DFT results

| formula | space group | functional | result |
|---|---|---|---|
| tetragonal AlCo<sub>5</sub>La<sub>2</sub>B<sub>2</sub> | P4/mbm | r²SCAN | energy above the convex hull 228 meV atom⁻¹; cohesive energy E<sub>c</sub> 4.86 eV/atom; D(E<sub>F</sub>) 0.28 per eV per atom; bare Sommerfeld coefficient 6.7 mJ/(mol K²); mass density 7.67 g/cc |
| trigonal Cu<sub>2</sub>CaSrSb<sub>2</sub> | P-3m1 | r²SCAN | energy above the convex hull 0.0 meV atom⁻¹; cohesive energy E<sub>c</sub> 3.61 eV/atom; D(E<sub>F</sub>) 0.018 per eV per atom; bare Sommerfeld coefficient 0.24 mJ/(mol K²); mass density 5.59 g/cc; SOC-corrected formation energy -0.813 eV/atom |